Computed values

HSeY [P-6m2]
functional: r2SCAN
in-plane (ab) hole effective mass: 0.19 m_e
c-axis hole mass mh,c: 1.1 m_e

sodium cerate (Na2CeO3) [C2/m]
functional: r2SCAN
hole eff. mass (12° from a): 2.2 m_e
hole eff. mass (b direction): 3.7 m_e
valence-band hole effective mass at an angle of 12° to the reciprocal axis c*: 9.6 m_e

BaCsSe4V [P21/m]
functional: r2SCAN+rVV10
hole eff. mass (b direction): 0.49 m_e
hole effective mass along the a axis: 1.7 m_e
effective hole mass along the ab-plane normal: 44 m_e

C4H14MgN2O10P2 [P21]
functional: r2SCAN+rVV10
hole eff. mass (b direction): 18 m_e
hole effective mass at 2 degrees from the crystallographic c direction: 28 m_e

C2H9NO6P2 [P-1]
functional: r2SCAN+rVV10
effective mass of holes at 13° to the bc-plane normal: 1.7 m_e
hole mass mh at 22° off the b-axis: 5.0 m_e
valence-band hole effective mass at an angle of 19° to the reciprocal axis c*: 11 m_e

C24H28Co2 [P-1]
functional: r2SCAN+rVV10
effective mass of holes at an angle of 11° to [10−1]: 8.8 m_e

Ba2ScNpO6 [C2/m]
functional: r2SCAN
hole eff. mass (19° from a): 2.9 m_e
hole eff. mass (b direction): 4.5 m_e
valence-band hole effective mass at an angle of 19° to the reciprocal axis c*: 8.3 m_e

Na3Mg2IrO6 [C2/m]
functional: r2SCAN
hole eff. mass (b direction): 1.6 m_e
hole eff. mass (2° from a): 3.8 m_e

Cd3O2F2 [P21/c]
functional: r2SCAN
effective mass of holes at an angle of 6° to [10−1]: 3.2 m_e
hole eff. mass (b direction): 4.0 m_e
effective mass of holes at an angle of 5° to [101]: 4.4 m_e

AsPSnZn [I212121]
functional: r2SCAN
hole effective mass along the a axis: 0.37 m_e
hole eff. mass (b direction): 0.38 m_e
c-axis hole mass mh,c: 0.41 m_e

hydromagnesite (Mg5(CO3)4(OH)2·4H2O)
functional: r2SCAN+rVV10
hole eff. mass (b direction): 11 m_e
hole effective mass at 5 degrees from the crystallographic c direction: 37 m_e

As3GeNa5 [P21/c]
functional: r2SCAN
hole eff. mass (b direction): 0.59 m_e
valence-band hole effective mass at an angle of 14° to the reciprocal axis c*: 2.1 m_e
hole eff. mass (14° from a): 3.2 m_e

Ba7Br2Cl12 [P-6]
functional: r2SCAN+rVV10
in-plane (ab) hole effective mass: 5.4 m_e
c-axis hole mass mh,c: 2.8 m_e

CuS7Sm3Sn [P63]
functional: r2SCAN
in-plane (ab) hole effective mass: 1.0 m_e
c-axis hole mass mh,c: 2.9 m_e

Br8K2TlW [P-1]
functional: r2SCAN+U+rVV10
hole effective mass at 7 degrees from the crystallographic c direction: 0.66 m_e
effective mass of holes at an angle of 10° to [110]: 3.5 m_e

CoO24P6Ta3 [P1]
functional: r2SCAN+U
valence-band hole effective mass at an angle of 11° to the reciprocal axis c*: 12 m_e
effective mass of holes at 13° to the bc-plane normal: 18 m_e
hole mass mh at 11° off the b-axis: 25 m_e

CaSr2Te3 [P-3m1]
functional: r2SCAN+rVV10
in-plane (ab) hole effective mass: 0.65 m_e
c-axis hole mass mh,c: 0.62 m_e

F4RbTl [Pbcm]
functional: r2SCAN
c-axis hole mass mh,c: 2.0 m_e
hole eff. mass (b direction): 4.3 m_e
hole effective mass along the a axis: 8.2 m_e

BaMgO7Te2 [Ama2]
functional: r2SCAN
hole effective mass along the a axis: 0.92 m_e
hole eff. mass (b direction): 5.6 m_e
c-axis hole mass mh,c: 24 m_e

CdHgS2 [I-42d]
functional: r2SCAN+rVV10
in-plane (ab) hole effective mass: 0.79 m_e
c-axis hole mass mh,c: 0.78 m_e

EuFrO8W2 [C2/c]
functional: r2SCAN+U
valence-band hole effective mass at an angle of 3° to the reciprocal axis c*: 1.6 m_e
hole eff. mass (3° from a): 2.9 m_e
hole eff. mass (b direction): 3.5 m_e

AcBi2O6Rb3 [P-3m1]
functional: r2SCAN
in-plane (ab) hole effective mass: 2.1 m_e
c-axis hole mass mh,c: 2.5 m_e

Tl3LaSm2Te6 [C2/m]
functional: r2SCAN+rVV10
effective hole mass along the ab-plane normal: 0.20 m_e
hole eff. mass (b direction): 0.28 m_e
hole effective mass along the a axis: 0.28 m_e

K4O5Os [C2]
functional: r2SCAN
hole eff. mass (b direction): 48 m_e

AuI5Li4 [R3m]
functional: r2SCAN+rVV10
in-plane (ab) hole effective mass: 0.55 m_e

PdTi2S6 [P-1]
functional: r2SCAN+rVV10
hole eff. mass (19° from a): 0.38 m_e
effective mass of holes at an angle of 8° to [101]: 2.9 m_e
effective mass of holes at 3° to the ac-plane normal: 30 m_e

C8H14CaN4O8S2 [P-1]
functional: r2SCAN+rVV10
hole mass mh at 8° off the b-axis: 9.1 m_e
effective mass of holes at an angle of 19° to [1−11]: 12 m_e
effective mass of holes at an angle of 24° to [10−1]: 16 m_e

MoO5Te [P21/c]
functional: r2SCAN+rVV10
hole eff. mass (b direction): 1.5 m_e
effective mass of holes at an angle of 24° to [101]: 2.0 m_e
effective mass of holes at an angle of 11° to [10−1]: 3.5 m_e

CaO6Pb2Pu [P21/c]
functional: r2SCAN
effective mass of holes at 15° to the bc-plane normal: 2.3 m_e
hole eff. mass (b direction): 6.9 m_e
hole effective mass at 15 degrees from the crystallographic c direction: 16 m_e

AsF2OSbSr2Ti2 [I4mm]
functional: r2SCAN
in-plane (ab) hole effective mass: 0.28 m_e
c-axis hole mass mh,c: 46 m_e

C14H11ClO2 [P-1]
functional: r2SCAN+rVV10
hole eff. mass (b direction): 7.9 m_e

KTaF6 [P42/mcm]
functional: r2SCAN
in-plane (ab) hole effective mass: 17 m_e
c-axis hole mass mh,c: 8.9 m_e